Calculated properties

formula & symmetry & system & theory & remark & calculated electronic band gap [eV] & expt. \\
\hline
MoTaNbAl9 & Fmm2 & - & DFT-HSE06 & - & 0.00 & - \\
cubic Ga1 Ti6 Zn1 & Pm-3 & - & DFT-r2SCAN & - & 0.00 & - \\
monoclinic Al1 As4 Ga2 In2 P1 & Cm & - & DFT-HSE06 & - & 1.27 & - \\
C6F8O4 & P-1 & +3% uniaxial strain along [100], other dimensions held & HSE06+D3 & - & 4.48 & - \\
trigonal Ba3 Ge2 Mg1 O8 & P-3m1 & - & GW (G₀W₀@r2SCAN) & - & 6.76 & - \\
triclinic C$_9$H$_{11}$ClN$_2$O & P-1 & P = 0.5 GPa & rVV10 & - & 2.61 & - \\
Pb3EuI8 & R-3m & - & r2SCAN+rVV10 & - & 0.44 & - \\
orthorhombic As1 S3 Y1 & Cmc2$_1$ & - & DFT-HSE06 & - & 1.69 & - \\
triclinic Au1 Cl6 I1 & P-1 & - & r2SCAN+rVV10 & - & 0.82 & - \\
tetragonal Co1 O6 Sb1 Sr2 & I4/mmm & - & DFT-HSE06 & - & 2.79 & - \\
MnZnSn & P4/nmm & - & HISS & not the ground state & 0.00 & - \\
Al2(SeO4)3 & R-3 & - & DFT-HSE06 & - & 5.69 & - \\
hexagonal Ba3 In1 O9 Pt2 & P6$_3$/mmc & - & DFT-HSE06 & - & 0.00 & - \\
cubic Al1 Nb1 O4 & F-43m & - & DD-PBE0 & - & 9.17 & - \\
trigonal As2 La1 Li3 & P-3m1 & - & r2SCANh & - & 1.14 & - \\
monoclinic Al3 Co1 Cu2 Li1 Sc1 Ti1 & Pm & - & DFT-r2SCAN & - & 0.00 & - \\
rhombohedral Ni2 O6 Sb1 Sc1 & R3 & (11-20) in-plane biaxial strain of -0.5% & evGW0@r2SCAN & not the ground state; doubtful: the step to a band edge, which was taken from another method's bands, may not hold here & 4.35 & - \\
CdI2-type HfS$_2$ & - & - & DFT (LDA) & - & 1.00 & band gap 1.96 eV \\
cubic Li3 S4 Sb1 & P-43m & (001) in-plane biaxial strain of -0.5% & DFT-HSE06 & - & 2.29 & - \\
monoclinic Cr1 O4 Zn2 & C2/c & fixed Zn$_2$WO$_4$ cell & DFT-r2SCAN & - & 0.82 & - \\
SrSnSe2F & P4/nmm & - & DFT-r2SCAN & - & 0.00 & - \\
cubic Li1 Ni1 Sb1 & F-43m & - & HSEsol & - & 0.00 & - \\
B2S2O9 & C2 & at 3 GPa & rev-vdW-DF2 & - & 6.76 & - \\
monoclinic Al3 Ge1 Mg1 N5 & P2$_1$ & - & DFT-r2SCAN & - & 3.86 & - \\